Simulation summary

Ca3 N2 (space group Ia-3) by r²SCAN → cell volume V (Z = 16) 1482 Å³
Ta12Sn3Au (space group Fm-3) by HSE06 → unit-cell volume (64 atoms) 1174 Å³
Nb1 S8 Sn2 V1 (space group P2/m) by PBE+D3(BJ) → unit cell volume (12 atoms) 242.1 Å³
MgO (space group Fm-3m) by r²SCAN → unit cell volume 73.82 Å³, number of atoms in the cell 8, volume per atom 9.228 Å³
tetragonal BaC2 (space group I4/mmm) by r2SCAN+rVV10 → cell volume 136.5 Å³, number of formula units Z 2
Cs1 Li1 S2 Zn1 (space group I-4m2) by PET-OMat-S (machine-learned potential) → conventional cell volume (Z = 2) 237.8 Å³
Ca1 N12 Na1 Ni2 Ti8 (space group C2/m) by r²SCAN → volume of the unit cell (Z = 2) 511.7 Å³
TaMoCN (space group P3m1) by optB88-vdW → unit cell volume (Z = 1) 43.18 Å³
Al1 As4 In3 (space group P-43m) by r2SCAN+rVV10 → conventional cell volume 213.2 Å³, number of atoms in the cell 8, volume per atom 26.65 Å³
Hg8 In3 K3 (space group Immm) by r2SCAN+rVV10 → unit-cell volume (28 atoms) 774.8 Å³
Gd1 Te2 Y1 (space group P-6m2) by GGA-PBEsol → volume of the conventional unit cell (Z = 1) 115.0 Å³
Ge3 Pd4 Ti2 (space group Amm2) by GGA-PBE → unit cell volume 285.5 Å³, number of formula units Z 2
Ag1 Ge2 Na3 S6 (space group P1) by r²SCAN → cell volume V 290.3 Å³, number of formula units Z 1, volume per atom 24.19 Å³
Be1 O3 Si1 (space group Ibca) by r²SCAN → conventional cell volume (Z = 8) 428.4 Å³, volume per atom 10.71 Å³
Au1 Ge1 Sc1 (space group P6_3mc) by GGA-PBEsol → volume of the conventional unit cell 109.2 Å³, number of formula units Z 2
HgZr2Br4 (space group C2/m) by r2SCAN+rVV10 → unit cell volume (Z = 2) 420.4 Å³
NbRh3 (space group Pm-3m) by GGA-PBEsol → conventional cell volume (Z = 1) 56.81 Å³
Ir1 P1 Se1 (space group P2_13) by r2SCAN+rVV10 → volume of the conventional unit cell (Z = 4) 196.6 Å³
O4 Se1 Tl2 (space group Pnma) by r2SCAN+rVV10 → unit cell volume (28 atoms) 506.5 Å³, volume per atom 18.09 Å³
Ni1 O2 (space group Pnnm) by r2SCAN+rVV10 → volume of the unit cell 50.70 Å³, number of formula units Z 2
Co3 Fe1 H1 (space group Pm-3m) by GGA-PBE → unit cell volume (Z = 1) 46.25 Å³, volume per atom 9.250 Å³
Ni1 Rh5 (space group Cmmm) by LDA → unit-cell volume (Z = 2) 154.2 Å³, volume per atom 12.85 Å³
B2 Ni1 O6 Ti1 (space group R-3) by r2SCANh → volume of the conventional unit cell (hexagonal axes, 30 atoms) 265.8 Å³, volume per atom 8.860 Å³
Pb1 Se2 Sn1 (space group P4/mmm) by GGA-PBE → volume of the conventional unit cell 115.8 Å³, number of atoms in the cell 4
Li1 Rh1 Te2 (space group R-3m) by r²SCAN → volume of the unit cell (hexagonal axes, 12 atoms) 276.9 Å³
Hg1 Mg3 S2 Te2 (space group P3m1) by GGA-PBEsol → unit-cell volume 452.6 Å³, number of formula units Z 2
Pb2 S1 Se1 (space group P4/nmm) by r2SCAN+rVV10 → cell volume V 220.8 Å³, number of formula units Z 2, volume per atom 27.60 Å³
Cd1 Mg1 Se2 (space group P4/mmm) by r²SCAN → volume of the unit cell 87.66 Å³, number of formula units Z 1
Co4 Ge1 Pt1 (space group P-6m2) by GGA-PBEsol → unit cell volume 71.39 Å³, number of atoms in the cell 6
Hf1 Ti1 Zr7 (space group P-6m2) by r2SCAN+rVV10 → volume of the unit cell (9 atoms) 197.8 Å³
As2 Ga3 P1 (space group P6_3mc) by GGA-PBEsol → unit cell volume (12 atoms) 261.2 Å³
Au1 Ga1 S1 Te1 (space group Fmmm) by r²SCAN → conventional cell volume 722.5 Å³, number of formula units Z 8, volume per atom 22.58 Å³